First-principles data

We ran r²SCAN on LiCrSe2 in P-3m1 and found that its volume of the conventional unit cell is 73.84 Å³, its number of atoms in the cell is 4 and its volume per atom is 18.46 Å³.